DFT results

r2SCAN+rVV10 predicts that GaCoTi2 (P4/mmm) has a conventional cell volume (Z = 1) of 56.11 Å³.
SevenNet-l3i5 (machine-learned potential) predicts that BeCd4S5 (I-4m2) has a conventional cell volume of 470.2 Å³, a number of atoms in the cell of 20 and a volume per atom of 23.51 Å³.
LDA predicts that AuCaSrAs (F-43m) has a conventional cell volume of 378.3 Å³ and a number of atoms in the cell of 16.
LDA predicts that Bi2Na2SeS3 (Imm2) has a conventional cell volume (16 atoms) of 367.0 Å³.
r2SCAN+rVV10 gives AlGaSe3 (Cc) a conventional cell volume of 493.0 Å³ and a number of formula units Z of 4.
r2SCAN+rVV10 gives Ga2Ba3O5Cl2 (I4/mmm) a conventional cell volume of 402.5 Å³ and a number of formula units Z of 2.
r²SCAN gives AgHf2 (I4/mmm) a conventional cell volume of 122.7 Å³ and a number of formula units Z of 2.
r²SCAN predicts that CuNiAgHf (Pmmm) has a conventional cell volume (4 atoms) of 60.06 Å³ and a volume per atom of 15.02 Å³.
vdW-DF-cx predicts that alunite (KAl3S2O14H6) has a conventional cell volume (hexagonal axes, 78 atoms) of 730.1 Å³.
r2SCAN+U gives ZrFe2Ag2O5 (P1) a conventional cell volume of 274.0 Å³ and a number of formula units Z of 2.
LDA gives L12 Co3Ta a conventional cell volume (4 atoms) of 45.13 Å³.
r²SCAN predicts that Fe5Ti4Zr (P4/mmm) has a conventional cell volume of 141.6 Å³ and a number of atoms in the cell of 10.